Calculated properties

Formula	Space group	Theory	Remark	Result
YAlSe₃	Cmc2₁	r2SCAN+rVV10	-	cell volume V 548.6 Å³; number of atoms in the cell 20
Ti₄Si₃Ge	C2/m	PET-MAD-S 1.6 (machine-learned potential)	-	volume of the conventional unit cell 238.0 Å³; number of formula units Z 2; volume per atom 14.88 Å³
Li₃MnPt₄Sn₄	P4̄3m	r²SCAN	not the ground state	unit cell volume (Z = 1) 236.0 Å³; volume per atom 19.66 Å³
ScHf₂S₆	R3̄m	r²SCAN	-	unit cell volume (hexagonal axes, Z = 3) 626.4 Å³
TiPd₂Al	P6₃/mmc	r²SCAN	-	cell volume V (8 atoms) 126.5 Å³
NbTiSi₂	P6̄m2	SCAN	-	unit cell volume 61.54 Å³; number of atoms in the cell 4; volume per atom 15.38 Å³
Zn₂Ti₂O₅	P3̄m1	r2SCAN+U	-	unit-cell volume (72 atoms) 984.2 Å³
CrSbS₃	Pnma	r2SCAN+rVV10	-	cell volume (Z = 4) 406.4 Å³
TaW₂C₂	R3̄m	r²SCAN	-	unit cell volume (hexagonal axes, 15 atoms) 178.7 Å³
PdCo₅	P6̄m2	MEAM (force field)	-	cell volume V 70.81 Å³; number of atoms in the cell 6
TaCoAgAl	F4̄3m	r²SCAN	-	unit-cell volume 236.4 Å³; number of atoms in the cell 16; volume per atom 14.78 Å³
CaAgPtGe2	I-4m2	PET-OMAD-S (machine-learned potential)	-	volume of the conventional unit cell (10 atoms) 190.1 Å³; volume per atom 19.01 Å³
Ta₅Ga₆	Cmmm	PET-MAD-S 1.6 (machine-learned potential)	-	volume of the conventional unit cell 353.6 Å³; number of formula units Z 2; volume per atom 16.07 Å³
demicheleite-(I) (BiSI)	Pnma	LAK	-	unit-cell volume (Z = 4) 416.3 Å³
KHg	P1̄	r²SCAN	-	unit cell volume (Z = 4) 299.3 Å³
β-Bi₂Mo₂O₉	-	HSE	-	unit cell volume 1571 Å³; number of atoms in the cell 104; volume per atom 15.11 Å³
Ag₂SnTe₃	Imm2	GGA-PBEsol	-	unit cell volume (Z = 2) 388.7 Å³
InGaAlSb3	Imm2	GGA-PBEsol	-	cell volume (12 atoms) 368.3 Å³; volume per atom 30.69 Å³
CaTiBr₅	C2/c	r²SCAN	-	unit cell volume 882.3 Å³; number of atoms in the cell 28
Sr₂CdSeO₆	Fm3̄m	r2SCANh	-	unit cell volume (40 atoms) 508.6 Å³
LiIrS2	P-3m1	mBEEF	-	volume of the unit cell 61.88 Å³; number of formula units Z 1
BaSrZnP2	Cmc21	r2SCAN+rVV10	-	unit cell volume 530.4 Å³; number of atoms in the cell 20
BaRaZrSnO₆	F4̄3m	LAK	-	unit cell volume 601.6 Å³; number of atoms in the cell 40
Cs₂BeF₄	Pnma	r2SCAN+rVV10	-	cell volume V (Z = 4) 518.0 Å³; volume per atom 18.50 Å³